Computed values

NiAs-type titanium monosulfide, -0.8% (10-10) biaxial strain by DFT (LDA) (remark: doubtful: the average over energy may be far from the value at the Fermi level itself, and can even change the other way) => electronic DOS in a window of about ±0.2 eV centered on the Fermi energy 0.579 states/eV per atom
MgHf<sub>2</sub>Zr (space group P4mm, No. 99) by DFT (r2SCAN) => wavelength of the dip in reflectivity 460 nm, R at the reflectance dip 54 %
monochlorosilane (space group Cmc2<sub>1</sub>, No. 36) by r²SCAN+D3(BJ) => conduction-band effective mass 0.72 m_e
wurtzite GaAs (space group P63mc) by DFT (r2SCAN) => slope of ω(P) for the highest-energy phonon 4.3 cm-1/GPa, γ<sub>i</sub> of the highest-frequency mode 1.18, lowest mode Grüneisen constant from 50 cm-1 upwards -1.2, elastic bulk modulus 72 GPa [experiment: GaAs (F-43m): bulk modulus = 75.4 GPa (298 K, adiabatic)]
Y<sub>3</sub>ZrBi<sub>5</sub> (space group P6<sub>3</sub>/mcm, No. 193) by r²SCAN+rVV10 => Re(ε) at 633 nm 7.5, imaginary permittivity ε″ at 633 nm 27
strontium thioaluminate (space group I422, No. 97), +1.6% (110) biaxial strain by PET-OMat-S (machine-learned potential) => lowest optical phonon frequency at Γ (imaginary shown as negative) 58.06 cm⁻¹
C<sub>4</sub>H<sub>4</sub>CoN<sub>2</sub>O<sub>6</sub>V<sub>2</sub> (space group C2/c, No. 15) by r²SCAN+rVV10 => ⟨q<sub>Bader</sub>⟩(Co) 1.51 e, ⟨q<sub>Bader</sub>⟩(V) 2.26 e, ⟨q<sub>Bader</sub>⟩(C) 0.57 e, ⟨q<sub>Bader</sub>⟩(O) -1.03 e, ⟨q<sub>Bader</sub>⟩(N) -1.31 e, ⟨q<sub>Bader</sub>⟩(H) 0.12 e
AgCo<sub>2</sub>F<sub>12</sub> (space group P-1, No. 2) by r²SCAN+U+rVV10 shifted to the HSE06 gap => refractive index in the long-wavelength limit 2.35, ion-clamped dielectric constant 5.53, index of refraction at 589 nm 3.32, birefringence Δn at long wavelengths 0.459, birefringence at 589 nm 1.559, photon energy at which the direct absorption coefficient reaches 1 μm⁻¹ 1.95 eV